According to HSE06, Hg5Ga2Se8 (P-4) has a total magnetic moment of 0.00 μB per formula unit.